tetragonal InGa4N5 (space group I-4m2) | r²SCAN | unit cell volume 242.8 Å³ | number of atoms in the cell 20 | volume per atom 12.14 Å³
tetragonal BaNi2PAs (space group I4mm) | GGA-PBEsol | unit cell volume 186.5 Å³ | number of atoms in the cell 10 | volume per atom 18.65 Å³
cubic PuCo2 (space group Fd-3m) | MACE-MPA-0 (machine-learned potential) | unit cell volume (Z = 8) 358.5 Å³
orthorhombic MgZn4SeTe4 (space group Imm2) | r²SCAN+D3(BJ) | unit cell volume (20 atoms) 556.2 Å³
C15 YIr2 | MS2 | unit cell volume (24 atoms) 421.9 Å³
orthorhombic MoWO6 (space group Cmm2) | r²SCAN+rVV10 | unit cell volume 445.4 Å³ | number of formula units Z 4
monoclinic Ca3Tm2UN6 (space group C2/m) | r²SCAN | unit cell volume 344.9 Å³ | number of atoms in the cell 24
AgCuF6 (space group P312) | GGA-PBEsol | unit cell volume 96.07 Å³ | number of atoms in the cell 8
tetragonal Ti2As (space group I4/mmm) | PET-OMat-S (machine-learned potential) | unit cell volume (Z = 4) 192.8 Å³ | volume per atom 16.07 Å³
Nb3W (space group P4/mmm) | GGA-PBEsol | unit cell volume (4 atoms) 67.66 Å³
Cd2BeS2Te (space group I-4m2) | r²SCAN | unit cell volume (Z = 2) 288.4 Å³
rhombohedral ZnTlAlO4 (space group R3m) | GGA-PBE | unit cell volume (hexagonal axes) 256.4 Å³ | number of atoms in the cell 21
NbNi5Pd3 (space group Imm2) | r²SCAN | unit cell volume (Z = 2) 230.1 Å³ | volume per atom 12.78 Å³
FePtCo6 (space group P4/mmm) | SevenNet-l3i5 (machine-learned potential) | unit cell volume 92.60 Å³ | number of atoms in the cell 8
Na3WO3F3 (space group R3) | r²SCAN | unit cell volume (hexagonal axes) 393.7 Å³ | number of formula units Z 3
glaserite-type K3ErV2O8 (space group P-3m1) | r²SCAN+rVV10 | unit cell volume (14 atoms) 220.6 Å³ | volume per atom 15.76 Å³
tetragonal YGa3N4 (space group I-42m) | GGA-PBEsol | unit cell volume (Z = 2) 204.7 Å³
SrFeIrSe6 (space group P312) | GGA-PBEsol | unit cell volume (9 atoms) 200.8 Å³
FrInO2 (space group I-42d) | HSE | unit cell volume 351.9 Å³ | number of formula units Z 4
Mg2GdPd (space group I4/mmm) | HSE | unit cell volume 167.3 Å³ | number of atoms in the cell 8 | volume per atom 20.91 Å³
GeSi4 (space group Cm) | GGA-PBE | unit cell volume 420.1 Å³ | number of formula units Z 4
rhombohedral Sr6MgCdIr2O12 (space group R32) | LDA | unit cell volume (hexagonal axes, 66 atoms) 869.7 Å³
EuIn2 (space group Imma) | PET-OMat-S (machine-learned potential) | unit cell volume 345.7 Å³ | number of formula units Z 4
MgO2 (space group Pa-3) | r²SCAN | unit cell volume 112.9 Å³ | number of atoms in the cell 12